At the r²SCAN level, Y<sub>3</sub>Sc<sub>2</sub>GaN<sub>6</sub> (yttrium scandium gallium nitride) (space group #65) shows a formation energy per atom of -1.63 eV/atom.
According to r²SCAN+rVV10, C4H12N4O6 (space group C2/c) has an energy above hull (E<sub>hull</sub>) of 434 meV atom⁻¹, an atomisation energy per atom of 4.02 eV/atom and a volumetric mass density of 1.64 g cm⁻³.
At the HSE level, CsKAuF<sub>6</sub> (cesium potassium gold fluoride) (space group #8) shows a theoretical minimum direct band gap of 2.62 eV and a theoretical fundamental gap including spin–orbit effects of 2.57 eV.
At the r²SCAN+rVV10 shifted to the HSE06 gap level, SrMgSn<sub>2</sub>Cl<sub>8</sub> (strontium magnesium tin chloride) (space group #10) shows a RI at 589 nm (40° from the c axis) of 1.97, a refractive index n at 40° from [100] (λ = 589 nm) of 2.00 and a refractive index for 589 nm light polarised parallel to the b-axis of 2.02.
At the HSE level, electrons as charge carriers in NdZnAsO (space group #129) shows a maximum power factor divided by relaxation time at 300 K with a Seebeck coefficient magnitude of at least 100 μV/K of 6.6 ×10¹⁰ W/(m K² s), a maximum power factor divided by relaxation time at 600 K with a Seebeck coefficient magnitude of at least 100 μV/K of 34 ×10¹⁰ W/(m K² s) and a maximum power factor divided by relaxation time at 900 K with a Seebeck coefficient magnitude of at least 100 μV/K of 72 ×10¹⁰ W/(m K² s).
At the r²SCAN level, the Ta-W-Co compound TaWCo<sub>2</sub> (space group #11) shows an electronic DOS in a window of about ±0.2 eV centered on the Fermi energy of 0.774 states/eV per atom.
At the r²SCAN+rVV10 level, LaSrBa2S4 (space group #10) shows an average volume per atom of 28.9 Å^3/atom.
According to r²SCAN, the La-Zn-Al compound LaZn<sub>2</sub>Al<sub>2</sub> (space group #129) has an unscreened Drude plasma energy of 4.73 eV, a minimum unscreened ħω_p over polarizations of 4.13 eV, a lowest plasmon energy of 13.22 eV, a fraction of incident sunlight absorbed by an opaque specimen of 41 %, a VLT (10 nm film) of 18 % and a width of the hyperbolic region of 0.00 eV.
At the r²SCAN+U level, CsBiCuF<sub>6</sub> (cesium bismuth copper fluoride) (space group #1) shows a total magnetic moment per atom of 0.11 Bohr magnetons per atom.
At the r²SCAN+U level, CsBaNpO<sub>4</sub> (cesium barium neptunium oxide) (space group #107) shows a modulus of the barium nuclear quadrupole coupling e²Qq/h of 14.7 MHz and a highest NQR transition frequency for Ba of 7.35 MHz.
At the r²SCAN level, the Mn-Pd-Al compound MnPd<sub>6</sub>Al<sub>5</sub> (space group #65) shows a DOS(E<sub>F</sub>) of 0.32 per eV per atom.
According to r²SCAN, Ag<sub>6</sub>SnSO<sub>8</sub> (space group #141) (biaxially strained by +1% in the (110) plane) has a strain energy of 0.527 meV atom⁻¹ and a direction-averaged in-plane stress σ<sub>ip</sub> (positive for tension) of 0.757 GPa.
According to r²SCAN, the Ca-Pd-Ga compound CaPdGa<sub>3</sub> (space group #63) has a width of the hyperbolic region of 0.00 eV and an average interband contribution to Im(ε) in the 800–2500 nm range of 40.
According to r²SCAN+rVV10, amorphous Ta<sub>19.5</sub>Zr<sub>8.1</sub>Si<sub>2.4</sub>O<sub>69.9</sub> (remark: a learned potential made the glass) has a k<sub>min</sub>(300 K) in the Cahill-Pohl model of 0.83 W m⁻¹ K⁻¹, a κ<sub>min</sub> (Cahill-Pohl, high-T limit) of 0.90 W m⁻¹ K⁻¹, a compressional wave velocity of 4.39 km/s and a shear wave velocity of 2.37 km/s.
According to MACE-MPA-0 (machine-learned potential), the Mn-Co-Ga compound Mn<sub>3</sub>Co<sub>4</sub>Ga (space group #123) has an average volume per atom of 11.9 Å^3/atom.
At the r²SCAN level, Ba<sub>2</sub>LaTeO<sub>6</sub> (space group #12) shows an EFG tensor eigenvalue V<sub>zz</sub> for Ba of -6.19 ×10²¹ V/m², a quadrupole asymmetry parameter for barium of 0.66, a modulus of the barium nuclear quadrupole coupling e²Qq/h of 35.3 MHz, a highest NQR transition frequency for Ba of 18.9 MHz, an EFG tensor eigenvalue V<sub>zz</sub> for La of -3.63 ×10²¹ V/m² and a quadrupole asymmetry parameter for lanthanum of 0.67.
At the r²SCAN+U level, MoO(PO<sub>4</sub>) (space group #2) shows a maximum spin moment within an atomic sphere of 0.43 μ_B.
According to r²SCAN+rVV10, C<sub>11</sub>H<sub>16</sub>N<sub>6</sub>O<sub>6</sub> (space group #2) has an electron occupation of the 2p subshell per nitrogen atom of 4.0 and a N 2p-band center vs. VBM (occupied states) of -4.66 eV.
According to r²SCAN, the Ba-Pd-In compound BaPd<sub>2</sub>In<sub>2</sub> (space group #129) has a volumetric mass density of 7.78 g cm⁻³.
According to r²SCAN+rVV10, C<sub>8</sub>H<sub>8</sub>N<sub>4</sub>O<sub>2</sub>S (space group #9) has an EFG tensor eigenvalue V<sub>zz</sub> for S of -1.59 ×10²¹ V/m², a quadrupole asymmetry parameter for sulfur of 0.15, a modulus of the sulfur nuclear quadrupole coupling e²Qq/h of 2.67 MHz and a highest NQR transition frequency for S of 1.34 MHz.
At the r²SCAN level, Sc3Cu4Si4 (space group Immm) shows a Sc 3d PDOS at E<sub>F</sub> (states/eV/Sc atom) of 0.36, a Cu 3d PDOS at E<sub>F</sub> (states/eV/Cu atom) of 0.073 and a Si 3p PDOS at E<sub>F</sub> (states/eV/Si atom) of 0.14.
At the r²SCAN level, the Y-Ag-Al compound YAgAl (space group #194) shows a volumetric mass density of 5.722 g cm⁻³, a mean nearest-neighbor separation of 2.830 Å, an a-axis length of 4.589 Å, a unit cell dimension c of 7.122 Å and an average of the 3 shortest interatomic distances from the Ag site of 2.649 Å.
According to r²SCAN, K<sub>2</sub>ReF<sub>6</sub> (potassium rhenium fluoride) (space group #164) has a single-crystal elastic constant C11 of 61.1 GPa, a single-crystal elastic constant C12 of 22.8 GPa, a single-crystal elastic constant C13 of 22.3 GPa, a single-crystal elastic constant C33 of 47.3 GPa, a single-crystal elastic constant C44 of 15.3 GPa and a single-crystal elastic constant C14 of -1.9 GPa.
At the r²SCAN level, Li2BaTiS4 (space group I-42m) shows a m<sub>n</sub>* parallel to the (001) plane of 4.2 m0 and an electron mass parallel to the c-axis of 1.9 m0.
At the r²SCAN level, Sc6Ag5In (space group Cmmm) shows a mean Bader charge on scandium atoms of 1.53 e, a mean Bader charge on silver atoms of -1.55 e and a mean Bader charge on indium atoms of -1.43 e.
According to r²SCAN, UCoGe (uranium cobalt germanide) (space group #62) has a mean E<sub>vac</sub> for a set of vacancies of 2.06 eV.
According to r²SCAN, CsTlPdS2 (space group Cm) has a theoretical bandgap of 0.85 eV.
According to PBE0, a complex of barium on the hafnium site and tin on the hafnium site in monoclinic HfO<sub>2</sub> (space group #14) (remark: the host may rearrange around Ba_Hf–Sn_Hf(0); the host may rearrange around Ba_Hf(0)) has an E<sub>bind</sub> (Ba<sub>Hf</sub><sup>0</sup> + Sn<sub>Hf</sub><sup>0</sup> ⇌ (Ba<sub>Hf</sub>-Sn<sub>Hf</sub>)<sup>0</sup>, energy released on pairing) of 0.63 eV.
At the HSE level, ordered CaTe<sub>0.8</sub>S<sub>0.2</sub> (space group #71) shows a theoretical minimum direct band gap of 2.47 eV, a theoretical fundamental gap including spin–orbit effects of 2.00 eV and a theoretical minimum direct band gap with spin-orbit coupling of 2.26 eV.
At the r²SCAN level, RbLiSeO<sub>4</sub> (space group #173) shows a K<sub>0</sub> of 34 GPa.
According to r²SCAN, Ni<sub>6</sub>Pt<sub>2</sub>Ge (nickel platinum germanide) (space group #12) has a mean Bader charge on nickel atoms of 0.11 e, a mean Bader charge on platinum atoms of -0.43 e and a mean Bader charge on germanium atoms of 0.18 e.
According to r²SCAN+rVV10, (H3O)SO3Cl (space group Pnma) has an electron occupation of the 2p subshell per oxygen atom of 4.8 and an O 2p-band center vs. VBM (occupied states) of -3.36 eV.